Computed values

compound; symmetry; functional; result
Zr4NbNi4P4; I4/m; DFT (r2SCAN); cell volume (26 atoms) 376.7 Å³
Ba2NiHg; R3m, #160; DFT (r2SCAN); "cell volume (hexagonal axes) 469.0 Å³; number of formula units Z 3"
LaGaSe2; Pmc21, #26; DFT (PBEsol); "cell volume 191.5 Å³; number of atoms in the cell 8; volume per atom 23.94 Å³"
NbWAl6; P4/mmm, #123; r2SCAN+SOC; cell volume (8 atoms) 122.5 Å³